Computed values

compound; space group; case; theory; volume [Å³ per atom]
NpHfS₄; C2/m; -; r²SCAN+rVV10; 24.9
Cd₂Hg₂ZnS₅; I4̄m2; under biaxial strain of -0.5% in the (001) plane; HSE; 24.4